[r²SCAN] Co2TaAl (space group Fm-3m): energy above the hull (EAH) = 0.0 meV atom⁻¹, E_coh = 5.75 eV per atom, DOS at the Fermi level = 0.19 per eV per atom, Sommerfeld constant without mass enhancement = 1.84 mJ/(mol K²), density ρ = 10.42 g/cm³, formation energy with SOC = -0.501 eV per atom
[r2SCAN+rVV10] Sn6TeSe3S2 (space group C2/m): energy above the hull (EAH) = 65 meV atom⁻¹, E_coh = 3.53 eV per atom, DOS at the Fermi level = 0.04 per eV per atom, Sommerfeld constant without mass enhancement = 1.1 mJ/(mol K²), density ρ = 5.81 g/cm³, formation energy with SOC = -0.385 eV per atom
[r²SCAN] HfNiRuZn (space group Pmmm): energy above the hull (EAH) = 94 meV atom⁻¹, E_coh = 5.16 eV per atom, DOS at the Fermi level = 0.17 per eV per atom, Sommerfeld constant without mass enhancement = 1.64 mJ/(mol K²), density ρ = 11.74 g/cm³, formation energy with SOC = -0.469 eV per atom
[r2SCAN+U] Sr2CuAtO6 (space group I4/m): energy above the hull (EAH) = 7 meV atom⁻¹, DOS at the Fermi level = 0.03 per eV per atom, Sommerfeld constant without mass enhancement = 0.7 mJ/(mol K²), density ρ = 6.71 g/cm³, formation energy with SOC = -1.631 eV per atom
[r²SCAN] MnPdAu4 (space group C2/m): energy above the hull (EAH) = 64 meV atom⁻¹, E_coh = 3.68 eV per atom, DOS at the Fermi level = 0.32 per eV per atom, Sommerfeld constant without mass enhancement = 4.50 mJ/(mol K²), density ρ = 15.56 g/cm³, formation energy with SOC = -0.181 eV per atom
[r²SCAN] NiIr (space group P-6m2): energy above the hull (EAH) = 72 meV atom⁻¹, E_coh = 5.84 eV per atom, DOS at the Fermi level = 1.16 per eV per atom, Sommerfeld constant without mass enhancement = 5.46 mJ/(mol K²), density ρ = 16.28 g/cm³, formation energy with SOC = 0.039 eV per atom
[r²SCAN] YCoIn4 (space group Cmcm): energy above the hull (EAH) = 72 meV atom⁻¹, E_coh = 3.36 eV per atom, DOS at the Fermi level = 0.36 per eV per atom, Sommerfeld constant without mass enhancement = 5.16 mJ/(mol K²), density ρ = 7.70 g/cm³
[r2SCAN+rVV10] MgIn4GeSe8 (space group R3m): energy above the hull (EAH) = 54 meV atom⁻¹, E_coh = 3.41 eV per atom, DOS at the Fermi level = 0.08 per eV per atom, Sommerfeld constant without mass enhancement = 2.5 mJ/(mol K²), density ρ = 5.42 g/cm³